First-principles data

Sc₂CBi [P6₃/mmc] / DFT-r2SCAN / bare conduction-electron plasma energy E_p 4.34 eV / smallest eigenvalue of the unscreened plasma frequency tensor 1.32 eV / energy of the lowest plasmon mode 6.60 eV / solar energy absorption of an opaque layer 45 % / fraction of daylight transmitted by a 10-nm-thick film 31 % / hyperbolic spectral bandwidth Δ(ħω) 0.29 eV
Zn₄Ga₅Al₂ [C2/m] / DFT-r2SCAN / bare conduction-electron plasma energy E_p 7.52 eV / smallest eigenvalue of the unscreened plasma frequency tensor 6.36 eV / energy of the lowest plasmon mode 13.67 eV / localized surface plasmon resonance quality factor −ε_1/ε_2 at 633 nm 1.1 / solar energy absorption of an opaque layer 16 % / fraction of daylight transmitted by a 10-nm-thick film 9 %
Ir₃Ga₂S₂ [R-3m] / DFT-r2SCAN / bare conduction-electron plasma energy E_p 3.43 eV / energy of the lowest plasmon mode 22.77 eV / solar energy absorption of an opaque layer 52 % / fraction of daylight transmitted by a 10-nm-thick film 26 % / hyperbolic spectral bandwidth Δ(ħω) 0.00 eV / average imaginary part of the interband relative permittivity (800–2500 nm) 12
Zr₂CN [P4/mmm] / DFT-r2SCAN / bare conduction-electron plasma energy E_p 6.18 eV / smallest eigenvalue of the unscreened plasma frequency tensor 6.05 eV / energy of the lowest plasmon mode 15.56 eV / localized surface plasmon resonance quality factor −ε_1/ε_2 at 633 nm 0.44 / solar energy absorption of an opaque layer 42 % / fraction of daylight transmitted by a 10-nm-thick film 66 %
TiV₂W [F-43m] / DFT-r2SCAN / bare conduction-electron plasma energy E_p 4.42 eV / energy of the lowest plasmon mode 10.39 eV / solar energy absorption of an opaque layer 38 % / fraction of daylight transmitted by a 10-nm-thick film 20 % / average imaginary part of the interband relative permittivity (800–2500 nm) 49
ScZr₂Ru [Imm2] / DFT-r2SCAN / bare conduction-electron plasma energy E_p 3.67 eV / smallest eigenvalue of the unscreened plasma frequency tensor 3.46 eV / energy of the lowest plasmon mode 9.45 eV / solar energy absorption of an opaque layer 43 % / fraction of daylight transmitted by a 10-nm-thick film 20 % / hyperbolic spectral bandwidth Δ(ħω) 0.00 eV
Ba₂ZnIn₇ [P-4m2] / DFT-r2SCAN / bare conduction-electron plasma energy E_p 3.94 eV / smallest eigenvalue of the unscreened plasma frequency tensor 2.57 eV / energy of the lowest plasmon mode 10.51 eV / localized surface plasmon resonance quality factor −ε_1/ε_2 at 633 nm 0.04 / solar energy absorption of an opaque layer 38 % / fraction of daylight transmitted by a 10-nm-thick film 17 %
RbNaTl₄ [P6/mmm] / DFT-r2SCAN / bare conduction-electron plasma energy E_p 3.60 eV / smallest eigenvalue of the unscreened plasma frequency tensor 2.00 eV / energy of the lowest plasmon mode 9.11 eV / localized surface plasmon resonance quality factor −ε_1/ε_2 at 633 nm 0.44 / solar energy absorption of an opaque layer 41 % / fraction of daylight transmitted by a 10-nm-thick film 29 %
MgAuZn₃ [P2₁/m] / DFT-r2SCAN / bare conduction-electron plasma energy E_p 6.04 eV / smallest eigenvalue of the unscreened plasma frequency tensor 5.62 eV / energy of the lowest plasmon mode 10.99 eV / localized surface plasmon resonance quality factor −ε_1/ε_2 at 633 nm 0.93 / solar energy absorption of an opaque layer 22 % / fraction of daylight transmitted by a 10-nm-thick film 17 %
Pd₂Pt₃Ga [C2/m] / DFT-r2SCAN / bare conduction-electron plasma energy E_p 4.84 eV / smallest eigenvalue of the unscreened plasma frequency tensor 3.67 eV / localized surface plasmon resonance quality factor −ε_1/ε_2 at 633 nm 0.63 / solar energy absorption of an opaque layer 29 % / fraction of daylight transmitted by a 10-nm-thick film 21 % / hyperbolic spectral bandwidth Δ(ħω) 0.00 eV
Ag₆GaSn [P4/mmm] / DFT-r2SCAN / bare conduction-electron plasma energy E_p 7.85 eV / smallest eigenvalue of the unscreened plasma frequency tensor 7.72 eV / localized surface plasmon resonance quality factor −ε_1/ε_2 at 633 nm 3.5 / solar energy absorption of an opaque layer 18 % / fraction of daylight transmitted by a 10-nm-thick film 46 % / hyperbolic spectral bandwidth Δ(ħω) 0.00 eV
Mg₃ZrRh₃ [Cmmm] / DFT-r2SCAN / bare conduction-electron plasma energy E_p 3.75 eV / smallest eigenvalue of the unscreened plasma frequency tensor 3.43 eV / energy of the lowest plasmon mode 12.71 eV / localized surface plasmon resonance quality factor −ε_1/ε_2 at 633 nm 0.08 / solar energy absorption of an opaque layer 43 % / fraction of daylight transmitted by a 10-nm-thick film 28 %